DFT results

compound, space group, functional, result
BaCaTi2O6, Fm-3m, WC, volume of the conventional unit cell 482.4 Å³; number of formula units Z 4
ScBiFe2O6, "R3, No. 146", MACE-MPA-0 (machine-learned potential), volume of the conventional unit cell (hexagonal axes) 367.8 Å³; number of formula units Z 3